Task: estimate the r²SCAN result for Sc3IrO [Pm-3m].
Answer: avg. Bader vol. (Sc) 10.8 Å^3, avg. Bader vol. (Ir) 35.7 Å^3 and avg. Bader vol. (O) 10.9 Å^3

Task: estimate the r2SCAN with spin–orbit coupling result for hole transport in Tl2HgGeTe4 [I-42m] (remark: The undoped crystal's own electrons and holes change the coefficient by 10 μV/K or more up to 10¹⁹ per cm³ at 300 K, up to 10²⁰ at 600 K and up to 10²⁰ at 900 K, and the second set's often at heavier doping and lower temperature too. Those values, of which some even have their sign reversed, hang on the gap, and on giving electrons and holes the same relaxation time. r2SCAN usually makes a gap too narrow. HSE06 gives these bands a gap of 0.32 eV).
Answer: S (300 K, doping 1e+18 cm⁻³) -57 μV K⁻¹, S (300 K, doping 1e+19 cm⁻³) 208 μV K⁻¹, S (300 K, doping 1e+20 cm⁻³) 77 μV K⁻¹ and S (300 K, doping 1e+21 cm⁻³) 47 μV K⁻¹

Q: What does r2SCAN+U+rVV10 give for Cu2Si2O5 [P21/c]?
A: The mean atomic volume is 14.0 Å³/atom.

Q: What does r²SCAN give for TiAu4In [Pmmm]?
A: The In quadrupolar coupling constant CQ (absolute value) is 7.65 MHz and the maximum indium nuclear quadrupole resonance (NQR) frequency is 1.23 MHz.

Q: What does HSE06 give for NiMnP2O7 [C2]?
A: The calculated electronic band gap is 4.78 eV.

Task: estimate the r2SCAN+rVV10 result for Fm-3m LuS(100) on P63/mmc GaSe(0001) (remark: this method failed a lab check: work of separation).
Answer: work of separation 0.60 J m⁻²

Task: estimate the r2SCAN+rVV10 result for CaAuScTe3 [P21/m].
Answer: calculated minimum direct band gap with spin-orbit coupling 0.17 eV

Task: estimate the GAM result for RbNaZn2Sb2 [P-3m1].
Answer: bulk modulus B0 22 GPa